{"compound": "hexagonal rubidium sodium phosphide Rb2NaP", "space_group": "No. 194", "method": "PET-OMAD-S (machine-learned potential)", "formation energy [eV per atom]": -0.23}